Simulation summary

[r2SCAN] NbAl7 in P4/mmm, no. 123: ρ_calc = 3.68 g/cc, cohesive energy = 4.09 eV/atom, Fermi-level density of states = 0.45 per eV per atom
[r²SCANh] Ba2GaNbO6 in P-3m1, no. 164: atomic volume = 13.5 Å³/atom
[HSEsol] Cu2CdHfTe4 in P-42m, no. 111: magnetization M = 0.00 μ_B/atom
[G0W0 from HSE06] Ba4Sb2IBr in R-3m, no. 166, start: HSE06: lowest direct HSE06+G0W0 bandgap = 2.18 eV, minimum direct gap minus fundamental gap (G0W0 on HSE06) = 0.11 eV
[PBEsol] rhombohedral potassium niobate in R3m, no. 160, +1% uniaxial strain along [0001]: lowest optical phonon frequency at Γ (imaginary shown as negative) = 174.3 cm^-1, average κL at room temperature = 8.007 W/mK, basal-plane (⊥ c) lattice thermal conductivity at room temperature = 8.183 W/mK, κL along the c axis at room temperature = 7.656 W/mK, isotropic average of the lattice thermal conductivity tensor at room temperature in the absence of isotopic disorder = 8.053 W/mK; vs lab value: unstrained KNbO3 (orthorhombic, Amm2): thermal conductivity 4 W/(m K)
[PBEsol] Pb2SnS3 in I4/mmm, no. 139, on the lattice of Pb2SnSe3: nearest-neighbor distance averaged over all atoms = 2.974 Å, mean distance d_avg of the 6 nearest atoms from the S site = 3.026 Å
[PBEsol] Sc2InN3 in I4/mmm, no. 139, +0.75% biaxial strain in the (001) plane (remark: without LO-TO splitting): top zone-centre optical mode = 576 cm^-1
[PBE+SOC] NaCl-type scandium antimonide: D(E) averaged from about 0.2 eV below to about 0.2 eV above EF = 0.185 states/eV per atom, average electron speed at the Fermi level = 6.783 10⁵ m/s
[PBEsol] B2 MgAg in Pm-3m, no. 221, +3% biaxial strain in the (001) plane (remark: doubtful: the k-mesh, or the interpolation on it, may be too coarse): lowest optical phonon frequency at Γ (imaginary shown as negative) = 193.2 cm^-1, phonon contribution to the basal-plane electrical resistivity at room temperature = 4.230 μΩ cm, phonon-limited resistivity along the c axis at room temperature = 4.176 μΩ cm, λep = 0.256, conduction-electron mean free path at room temperature = 23.12 nm; vs lab value: unstrained MgAg (Pm-3m): resistivity 4.873 μΩ cm
[PBE] CaCu2 in P6/mmm, no. 191: atomic volume = 19.8 Å³/atom
[r2SCAN] PbPSe3 in P21/c, no. 14: ρ_calc = 5.88 g/cc, decomposition energy ΔEd (compound minus competing phases) = -105 meV per atom, cohesive energy = 3.17 eV/atom; vs lab value: density 6.13 g/cm³ (monoclinic, X-ray)
[r2SCAN] Tl4WO5 in Aea2, no. 41: ρ_calc = 7.37 g/cc, decomposition energy ΔEd (compound minus competing phases) = 57 meV per atom, cohesive energy = 4.43 eV/atom
[PBEsol] rock-salt scandium monosulfide in Fm-3m, no. 225: D(E) averaged from about 0.2 eV below to about 0.2 eV above EF = 0.504 states/eV per atom, average electron speed at the Fermi level = 7.555 10⁵ m/s, ħω_p (directional average) = 6.786 eV, ρ × λ (directional average) = 8.521 10⁻¹⁶ Ω m²
[LDA] Ge2PBr, sheet, -1.2% uniaxial strain along a shortest lattice vector: hole conductivity effective mass (directional harmonic mean) = 0.463 m0
[r²SCAN+rVV10] Cu2TaPN4 in Pc: ρ_calc = 7.48 g/cc, decomposition energy ΔEd (compound minus competing phases) = 92 meV per atom, cohesive energy = 5.43 eV/atom
[PBE0@PBE] rock-salt CaO in Fm-3m, at 8 GPa: calculated minimum direct energy gap = 6.723 eV; vs lab value: CaO (NaCl type, Fm-3m) at ambient pressure: smallest direct gap 6.88 eV (single crystal, 2 K, direct gap at X point)